First-principles data

* monoclinic Sc14TiS18 (space group C2/m, No. 12): r2SCAN meta-GGA cell volume (66 atoms) 1249 Å³
* CdAg2Sn (space group Fm-3m): SevenNet-l3i5 (machine-learned potential) unit cell volume 336.2 Å³, number of atoms in the cell 16
* LiNiVF7 (space group C2): PBE+U conventional cell volume 471.2 Å³, number of atoms in the cell 40, volume per atom 11.78 Å³
* MnP-type PdGe (space group Pnma, No. 62): DFT (PBEsol) unit cell volume (8 atoms) 126.7 Å³
* KAs (space group Cmcm): DFT-LDA volume of the unit cell (8 atoms) 234.3 Å³
* orthorhombic CsYCdSe3 (space group Cmcm, No. 63): PBE+D3 unit cell volume (Z = 4) 740.2 Å³
* rhombohedral PtCoSi4 (space group R-3m, No. 166): DFT (PBEsol) conventional cell volume (hexagonal axes, Z = 3) 253.4 Å³
* RhCo (space group P63/mmc): DFT (PBE) volume of the conventional unit cell (Z = 2) 51.42 Å³
* Nd2CoMnO6 (space group P21/m): r²SCAN+U volume of the conventional unit cell 232.6 Å³, number of formula units Z 2, volume per atom 11.63 Å³
* trigonal SrBi2SnS5 (space group P3m1, No. 156): r2SCAN meta-GGA cell volume V 241.8 Å³, number of atoms in the cell 9
* trigonal TbInSb2 (space group P3m1, No. 156): r²SCAN+rVV10 conventional cell volume 2561 Å³, number of formula units Z 20
* Ti2Fe3Ge (space group R-3m): r2SCAN meta-GGA unit cell volume (hexagonal axes) 241.9 Å³, number of formula units Z 3
* rhombohedral MgTiH4 (space group R-3m, No. 166): r2SCAN meta-GGA volume of the conventional unit cell (hexagonal axes, Z = 3) 138.1 Å³
* Si3C (space group R3m): Tersoff (force field) unit cell volume (hexagonal axes) 173.1 Å³, number of formula units Z 3
* AgCuCdSnSe4 (space group I-4): DFT (PBEsol) volume of the unit cell 408.5 Å³, number of formula units Z 2
* monoclinic AlB5N6 (space group Cm, No. 8): DFT-LDA cell volume (24 atoms) 155.3 Å³, volume per atom 6.470 Å³
* monoclinic Cd2Mg3ZnO6 (space group Cm, No. 8): DFT (PBE) cell volume (24 atoms) 328.2 Å³
* tetragonal BaMnSO2 (space group P4/mmm, No. 123): DFT-LDA cell volume V (5 atoms) 70.35 Å³, volume per atom 14.07 Å³
* MgFe2Ni3Sb3 (space group I-4m2): r2SCAN meta-GGA volume of the conventional unit cell 307.3 Å³, number of formula units Z 2
* TaNb2Os3Rh6 (space group C2/m): optPBE-vdW cell volume V (24 atoms) 359.8 Å³
* CsNaHgSe2 (space group I-4m2): WC conventional cell volume (Z = 2) 297.2 Å³, volume per atom 29.72 Å³
* trigonal ZrWSnS6 (space group P3m1, No. 156): r²SCAN+rVV10 cell volume (9 atoms) 190.4 Å³
* orthorhombic Pd2CuAl (space group Fmmm, No. 69): r²SCAN+SOC unit cell volume 217.1 Å³, number of formula units Z 4, volume per atom 13.57 Å³
* Ca4Mg4Co3H19 (space group R3): r2SCAN meta-GGA volume of the unit cell (hexagonal axes) 878.4 Å³, number of atoms in the cell 90
* tetragonal Zn2NCl (space group I-42d, No. 122): r²SCAN+rVV10 cell volume (16 atoms) 258.9 Å³
* Ga3AsSb2 (space group Imm2): DFT (PBE) unit cell volume 333.9 Å³, number of atoms in the cell 12, volume per atom 27.83 Å³
* orthorhombic ZnBeS2 (space group Pmc21, No. 26): DFT (PBE) unit cell volume 137.3 Å³, number of atoms in the cell 8
* NiAl7 (space group I4/mmm): PET-OMAD-S (machine-learned potential) volume of the conventional unit cell 238.8 Å³, number of atoms in the cell 16
* orthorhombic Na2ReH9 (space group Pnma, No. 62): r2SCAN meta-GGA conventional cell volume (48 atoms) 439.2 Å³
* orthorhombic Sr2Au3Ag4 (space group Fmmm, No. 69): r2SCAN meta-GGA volume of the unit cell (36 atoms) 781.7 Å³
* B2 CoAl (space group Pm-3m, No. 221): PET-MAD-S 1.6 (machine-learned potential) unit cell volume (2 atoms) 22.44 Å³, volume per atom 11.22 Å³
* tetragonal Sc2Ti2ReAl3 (space group I-4m2, No. 119): HSE06 hybrid DFT conventional cell volume (Z = 2) 269.5 Å³